## ScTi2VO6 (P1)
r2SCAN+U results
hole effective mass mh* at 13° to the [101] axis: 2.0 mₑ
hole effective mass mh* at 13° to the [110] axis: 5.8 mₑ
hole effective mass mh* at 6° to the [011] axis: 32 mₑ

## Ra2LaTaO6 (C2/m)
r2SCAN results
effective mass of holes at 7° to the bc-plane normal: 2.7 mₑ
mh at 7° to [001]: 3.5 mₑ
b-axis hole mass mh,b: 4.1 mₑ

## tetragonal Er4Si2O7S3 (I4_1/amd, tetragonal)
r2SCAN results
m* of holes parallel to the (001) plane: 1.9 mₑ
hole effective mass along the c axis: 1.8 mₑ

## monoclinic NpBeBaS4 (P2_1/m, monoclinic)
r2SCAN results
b-axis hole mass mh,b: 0.33 mₑ
effective mass of holes in the a direction: 1.3 mₑ
hole effective mass perpendicular to the ab plane: 3.1 mₑ

## monoclinic Zn2CdRb2Se4 (C2/m, monoclinic)
r2SCAN+rVV10 results
b-axis hole mass mh,b: 0.32 mₑ
mh at 3° to [001]: 3.2 mₑ
effective mass of holes at 3° to the bc-plane normal: 18 mₑ

## Ba3Ta2S8 (R-3m)
r2SCAN+rVV10 results
m* of holes parallel to the (001) plane: 0.59 mₑ
hole effective mass along the c axis: 44 mₑ

## orthorhombic AuYBaSe3 (Cmcm, orthorhombic)
r2SCAN+rVV10 results
effective mass of holes in the a direction: 0.30 mₑ
hole effective mass along the c axis: 1.0 mₑ
b-axis hole mass mh,b: 1.4 mₑ

## orthorhombic PaPdRbS3 (Cmcm, orthorhombic)
r2SCAN+rVV10 results
effective mass of holes in the a direction: 0.71 mₑ
hole effective mass along the c axis: 3.7 mₑ
b-axis hole mass mh,b: 25 mₑ

## Sr3SnTe4 (P4/mmm)
r2SCAN+rVV10 results
m* of holes parallel to the (001) plane: 0.11 mₑ

## Li3NpSe4 (P2/c)
r2SCAN results
b-axis hole mass mh,b: 1.4 mₑ
mh at 3° to [001]: 1.8 mₑ
effective mass of holes at 3° to the bc-plane normal: 14 mₑ

## HfNb(PO4)3 (R3c)
r2SCAN results
m* of holes parallel to the (001) plane: 6.3 mₑ
hole effective mass along the c axis: 5.9 mₑ

## orthorhombic FeGeF4 (Pmn2_1, orthorhombic)
r2SCAN+U results
b-axis hole mass mh,b: 24 mₑ
hole effective mass along the c axis: 25 mₑ

## monoclinic GaP3O9 (P2_1/c, monoclinic)
r2SCAN results
mh at 4° to [001]: 5.4 mₑ
b-axis hole mass mh,b: 7.9 mₑ
effective mass of holes at 4° to the bc-plane normal: 18 mₑ

## tetragonal RuZnSbO6 (P4_2nm, tetragonal)
r2SCAN results
m* of holes parallel to the (001) plane: 5.9 mₑ
hole effective mass along the c axis: 10 mₑ

## monoclinic FeIF3 (P2_1/c, monoclinic)
r2SCAN+U results
mh at 5° to [001]: 1.4 mₑ
b-axis hole mass mh,b: 2.3 mₑ
effective mass of holes at 5° to the bc-plane normal: 8.1 mₑ

## monoclinic TlCs5Cl6 (C2/m, monoclinic)
r2SCAN+rVV10 results
hole effective mass along [10−1]: 3.1 mₑ
hole effective mass along [101]: 22 mₑ

## monoclinic UPdBa2S6 (C2/m, monoclinic)
r2SCAN+rVV10 results
effective mass of holes at 15° to the bc-plane normal: 0.80 mₑ
b-axis hole mass mh,b: 4.9 mₑ
mh at 15° to [001]: 7.0 mₑ

## monoclinic HfEr2K2Se6 (C2/m, monoclinic)
r2SCAN+rVV10 results
b-axis hole mass mh,b: 0.40 mₑ
effective mass of holes in the a direction: 0.46 mₑ
hole effective mass perpendicular to the ab plane: 9.0 mₑ

## orthorhombic ZnSr2AsP (Cmc2_1, orthorhombic)
r2SCAN+rVV10 results
effective mass of holes in the a direction: 0.21 mₑ
b-axis hole mass mh,b: 0.79 mₑ
hole effective mass along the c axis: 1.2 mₑ

## CdZn2O3 (Cc)
r2SCAN results
effective mass of holes at 8° to the bc-plane normal: 1.3 mₑ
b-axis hole mass mh,b: 1.9 mₑ
mh at 8° to [001]: 2.1 mₑ

## orthorhombic CrAsS3 (Pnma, orthorhombic)
r2SCAN+rVV10 results
hole effective mass along the c axis: 1.4 mₑ
effective mass of holes in the a direction: 1.7 mₑ
b-axis hole mass mh,b: 1.7 mₑ

## triclinic C9H9NO2S (P-1, triclinic)
r2SCAN+rVV10 results
m* of holes at 2° from the a-axis: 1.6 mₑ
mh at 6° to [001]: 34 mₑ

## monoclinic Tm2DyRb3Te6 (C2/m, monoclinic)
r2SCAN+rVV10 results
effective mass of holes in the a direction: 0.37 mₑ
b-axis hole mass mh,b: 0.37 mₑ
hole effective mass perpendicular to the ab plane: 2.6 mₑ

## K6SrO4 (P63mc)
r2SCAN results
m* of holes parallel to the (001) plane: 17 mₑ